Within r2SCAN, Ca<sub>4</sub>Pd<sub>2</sub>Ag<sub>5</sub> in P2/m is found to have a Ca 3d contribution to N(E<sub>F</sub>) in states per eV per Ca atom of 0.30, a Pd 4d contribution to N(E<sub>F</sub>) in states per eV per Pd atom of 0.12 and an Ag 4d contribution to N(E<sub>F</sub>) in states per eV per Ag atom of 0.028.
ScCo<sub>4</sub>B<sub>4</sub> in P4<sub>2</sub>/nmc was studied in r2SCAN, where its Sc 3d contribution to N(E<sub>F</sub>) in states per eV per Sc atom equals 0.34, its Co 3d contribution to N(E<sub>F</sub>) in states per eV per Co atom equals 0.46 and its B 2p contribution to N(E<sub>F</sub>) in states per eV per B atom equals 0.13.
Within r2SCAN, Cu2Ag5Au5 in C2/m is found to have a Cu 3d contribution to N(E<sub>F</sub>) in states per eV per Cu atom of 0.082, an Ag 4d contribution to N(E<sub>F</sub>) in states per eV per Ag atom of 0.044 and an Au 5d contribution to N(E<sub>F</sub>) in states per eV per Au atom of 0.067.
Within r2SCAN, HoIrGe in Pnma is found to have a Ho 5d contribution to N(E<sub>F</sub>) in states per eV per Ho atom of 0.33, an Ir 5d contribution to N(E<sub>F</sub>) in states per eV per Ir atom of 0.30, a Ge 4s contribution to N(E<sub>F</sub>) in states per eV per Ge atom of 0.026 and a Ge 4p contribution to N(E<sub>F</sub>) in states per eV per Ge atom of 0.20.
Y7Sc in Fm-3m was studied in r2SCAN, where its Y 4d contribution to N(E<sub>F</sub>) in states per eV per Y atom equals 1.12 and its Sc 3d contribution to N(E<sub>F</sub>) in states per eV per Sc atom equals 1.02.
cubic perovskite strontium ferrate(IV) in Pm-3m was studied in r²SCAN+U, where its Sr 4d contribution to N(E<sub>F</sub>) in states per eV per Sr atom equals 0.002, its Fe 3d contribution to N(E<sub>F</sub>) in states per eV per Fe atom equals 0.11 and its O 2p contribution to N(E<sub>F</sub>) in states per eV per O atom equals 0.13.
Ca<sub>2</sub>YZn<sub>4</sub>Si<sub>4</sub> in Immm was studied in r2SCAN, where its Ca 3d contribution to N(E<sub>F</sub>) in states per eV per Ca atom equals 0.37, its Y 4d contribution to N(E<sub>F</sub>) in states per eV per Y atom equals 0.97, its Zn 3d contribution to N(E<sub>F</sub>) in states per eV per Zn atom equals 0.014 and its Si 3p contribution to N(E<sub>F</sub>) in states per eV per Si atom equals 0.23.
Within r2SCAN, YPt<sub>2</sub>Zn<sub>2</sub> in I4/mmm is found to have an Y 4d contribution to N(E<sub>F</sub>) in states per eV per Y atom of 0.58, a Pt 5d contribution to N(E<sub>F</sub>) in states per eV per Pt atom of 0.17 and a Zn 3d contribution to N(E<sub>F</sub>) in states per eV per Zn atom of 0.008.
AgInGa<sub>6</sub> in Pmm2 was studied in r2SCAN, where its Ag 4d contribution to N(E<sub>F</sub>) in states per eV per Ag atom equals 0.055, its In 5s contribution to N(E<sub>F</sub>) in states per eV per In atom equals 0.11, its In 5p contribution to N(E<sub>F</sub>) in states per eV per In atom equals 0.17, its Ga 4s contribution to N(E<sub>F</sub>) in states per eV per Ga atom equals 0.078 and its Ga 4p contribution to N(E<sub>F</sub>) in states per eV per Ga atom equals 0.24.
Within r2SCAN, Sc<sub>2</sub>Zr<sub>2</sub>BiAs in I4mm is found to have a Sc 3d contribution to N(E<sub>F</sub>) in states per eV per Sc atom of 1.34, a Zr 4d contribution to N(E<sub>F</sub>) in states per eV per Zr atom of 1.10, a Bi 6s contribution to N(E<sub>F</sub>) in states per eV per Bi atom of 0.012, a Bi 6p contribution to N(E<sub>F</sub>) in states per eV per Bi atom of 0.086, an As 4s contribution to N(E<sub>F</sub>) in states per eV per As atom of 0.013 and an As 4p contribution to N(E<sub>F</sub>) in states per eV per As atom of 0.094.
Y2NiGa3 in Cm was studied in r2SCAN, where its Y 4d contribution to N(E<sub>F</sub>) in states per eV per Y atom equals 0.52, its Ni 3d contribution to N(E<sub>F</sub>) in states per eV per Ni atom equals 0.41, its Ga 4s contribution to N(E<sub>F</sub>) in states per eV per Ga atom equals 0.021 and its Ga 4p contribution to N(E<sub>F</sub>) in states per eV per Ga atom equals 0.24.
NiCuGa6 in Cmmm was studied in r2SCAN, where its Ni 3d contribution to N(E<sub>F</sub>) in states per eV per Ni atom equals 0.29, its Cu 3d contribution to N(E<sub>F</sub>) in states per eV per Cu atom equals 0.090, its Ga 4s contribution to N(E<sub>F</sub>) in states per eV per Ga atom equals 0.051 and its Ga 4p contribution to N(E<sub>F</sub>) in states per eV per Ga atom equals 0.26.